Q: What does r2SCAN+D3 give for Hf2SnC MAX phase in P6_3/mmc?
A: The unit-cell volume is 136.8 Å³ and the number of formula units Z is 2.

Task: estimate the DFT (PBE) result for ReO3-type WO3.
Answer: volume of the conventional unit cell 56.01 Å³ and number of formula units Z 1

Q: What does DFT (r2SCAN) give for Ni2CoTeO6 in R-3?
A: The unit cell volume (hexagonal axes) is 626.4 Å³ and the number of atoms in the cell is 60.

Task: estimate the DFT (PBE) result for In2SbAs in P-4m2.
Answer: unit cell volume 133.3 Å³ and number of formula units Z 1

Task: estimate the DFT (r2SCAN) result for Zr4O in R-3.
Answer: volume of the conventional unit cell (hexagonal axes, Z = 9) 860.8 Å³

Q: What does DFT-LDA give for Rb4HfS4 in I-42m (remark: doubtful: it relaxed to a cell whose proportions differ from the given one's by over 8%)?
A: The unit cell volume is 693.8 Å³ and the number of formula units Z is 2.

Q: What does DFT (r2SCAN) give for SrSm2BeO5 in Ama2?
A: The cell volume V (Z = 8) is 884.2 Å³ and the volume per atom is 12.28 Å³.

Q: What does DFT (r2SCAN) give for Au6CuIn2 in P4_2/mnm?
A: The unit-cell volume is 317.6 Å³, the number of formula units Z is 2 and the volume per atom is 17.65 Å³.

Q: What does DFT-LDA give for α-O in C2/m?
A: The volume of the conventional unit cell is 60.39 Å³ and the number of atoms in the cell is 4.

Q: What does r2SCAN0 give for Ca7Mg24ZnO32 in Fmmm?
A: The unit cell volume (Z = 4) is 2598 Å³.

Q: What does DFT (r2SCAN) give for Ca2MgIr2In3 in Cm?
A: The unit cell volume (16 atoms) is 356.6 Å³ and the volume per atom is 22.29 Å³.

Q: What does r2SCAN+rVV10 give for n = 2 Ruddlesden–Popper Sr3Ti2O7?
A: The conventional cell volume (Z = 2) is 307.2 Å³ and the volume per atom is 12.80 Å³.